scheelite-type PbWO4 (I41/a), started as C2/c
functional: HSE06 hybrid DFT
remark: doubtful: it includes the strain energy of another functional's geometry
total-energy difference E − E_I41/a: 0.010 meV per atom